At the r2SCAN+rVV10 with HSE06 band edges level, monoclinic AlGa3N4(010) [wurtzite (11-20)] with a CsCl-type TbZn(110) overlayer (remark: this method failed a lab check: a barrier's change between two metals on one substrate; 4f levels left out) shows an electron barrier of 1.39 eV and a hole barrier of 2.34 eV.

According to r2SCAN with hybrid band edges, a film of SiO2 on InAlAs2 (remark: a learned potential made the glass; this method failed its lab check) has an electron barrier of 3.453 eV and a hole barrier of 5.015 eV.

At the r2SCAN+rVV10 with HSE06 band edges level, orthorhombic AgCuS(010) with a tetragonal NbPd3(001) overlayer (remark: this method failed a lab check: a barrier's change between two metals on one substrate) shows an electron barrier of 0.05 eV and a hole barrier of 1.08 eV.

At the r2SCAN with HSE06 band edges level, the Pd–ZnO(10-10) interface (remark: this method failed its lab check) shows an electron barrier of 0.62 eV and a hole barrier of 1.88 eV. As measured, Pd on ZnO has a Schottky barrier for electrons of 0.68 eV (nonpolar face, vacuum-cleaved, internal photoemission).

At the r2SCAN with HSE06 band edges level, the LaTe–AlGaN2(10-10) interface (remark: this method failed its lab check) shows an electron barrier of 1.43 eV and a hole barrier of 2.75 eV.

According to r2SCAN+rVV10 with HSE06 band edges, I-4 Ni3P(101) on P212121 GeF2(101) (remark: this method failed a lab check: a barrier's change between two metals on one substrate) has an electron barrier of 2.65 eV and a hole barrier of 2.49 eV.

According to r2SCAN with HSE06 band edges, the YCo2–4H-SiC(0001) interface (remark: this method failed its lab check) has an electron barrier of 0.89 eV and a hole barrier of 2.24 eV.

At the r2SCAN+rVV10 with HSE06 band edges level, Au(001) in contact with LaAlO3(11−20) shows an electron barrier of 1.91 eV.

At the r2SCAN+rVV10 with HSE06 band edges level, cubic Na2S(110) with a face-centered cubic Ag(110) overlayer, lattice match 3 (remark: this method failed a lab check: a barrier's change between two metals on one substrate) shows an electron barrier of 1.05 eV and a hole barrier of 2.53 eV.

According to r2SCAN with HSE06 band edges, HfRh3 on InAlAs2(001) (remark: this method failed its lab check) has an electron barrier of 0.75 eV and a hole barrier of 0.61 eV.

According to r2SCAN+rVV10 with HSE06 band edges, trigonal La2O3(0001) with an antifluorite Ir2P(111) overlayer (remark: this method failed a lab check: a barrier's change between two metals on one substrate) has an electron barrier of 2.02 eV and a hole barrier of 3.25 eV.

According to r2SCAN with HSE06 band edges, the TiN–AlN(000-1) interface (remark: this method failed its lab check) has an electron barrier of 1.73 eV and a hole barrier of 3.88 eV.

At the r2SCAN with HSE06 band edges level, the WIr3–β-Ga2O3(100) interface (remark: this method failed its lab check) shows an electron barrier of 0.57 eV and a hole barrier of 3.62 eV.

At the r2SCAN+rVV10 with HSE06 band edges level, hexagonal GaN(10-10) with a hexagonal Zn(0001) overlayer (remark: this method failed a lab check: a barrier's change between two metals on one substrate) shows an electron barrier of 1.10 eV and a hole barrier of 2.10 eV.

At the r2SCAN with hybrid band edges level, a film of Ga0.7La0.3O1.5 on WS2 monolayer (remark: a learned potential made the glass; this method failed its lab check) shows an electron barrier of 1.283 eV and a hole barrier of 1.693 eV.

According to r2SCAN+rVV10 with HSE06 band edges, rhombohedral Sr3P2O8(0001) with a tetragonal Mo5Si3(101) overlayer (remark: this method failed a lab check: a barrier's change between two metals on one substrate) has an electron barrier of 3.09 eV and a hole barrier of 4.45 eV.